Simulation summary

Al₂BiP (space group #122); r2SCAN and r2SCAN+rVV10; largest ωLO among the polar modes: 445 cm⁻¹
BaY₂O₄ (space group #62); r²SCAN; largest ωLO among the polar modes: 583 cm⁻¹
Ag₂MgSiSe₄ (space group #121); r2SCAN and r2SCAN+rVV10; largest ωLO among the polar modes: 437 cm⁻¹
coesite (SiO₂); r²SCAN; largest ωLO among the polar modes: 1264 cm⁻¹
Sr₃Ta₆Si₄O₂₆ (space group #189); r²SCAN; largest ωLO among the polar modes: 1199 cm⁻¹
Ag2ZrTeO6 (space group R-3); r²SCAN; largest ωLO among the polar modes: 773 cm⁻¹
MgBe₂P₂ (space group #164); r²SCAN; largest ωLO among the polar modes: 571 cm⁻¹
NaCdSb (space group #62); r2SCAN and r2SCAN+rVV10; largest ωLO among the polar modes: 170 cm⁻¹
Zr₃Ni₄Bi₂Sb₂ (space group #121); r²SCAN; largest ωLO among the polar modes: 252 cm⁻¹
Bi₁₄O₁₆(SeO₄)₅ (space group #5); r²SCAN; largest ωLO among the polar modes: 910 cm⁻¹
Ca2ZnFeSi4O12 (space group C2); r2SCAN+U and HSE06; largest ωLO among the polar modes: 1130 cm⁻¹
MnIn₃O₆ (space group #148); r2SCAN+U and HSE06; largest ωLO among the polar modes: 663 cm⁻¹
LiZn(CO₃)(OH) (space group #31); r²SCAN; largest ωLO among the polar modes: 3512 cm⁻¹
Sr₂AuRhO₆ (space group #12); PBEsol+U; largest ωLO among the polar modes: 690 cm⁻¹
Ga8SbAs7 (space group F-43m); r²SCAN; largest ωLO among the polar modes: 278 cm⁻¹
CdZnGe₂P₄ (space group #82); r²SCAN; largest ωLO among the polar modes: 399 cm⁻¹
BaCaGa₄O₈ (space group #44); r²SCAN; largest ωLO among the polar modes: 807 cm⁻¹
Mg3(BO3)F3 (space group P63/m); r²SCAN; largest ωLO among the polar modes: 1342 cm⁻¹
SrNiPdO₄ (space group #74); r2SCAN+U and HSE06; largest ωLO among the polar modes: 678 cm⁻¹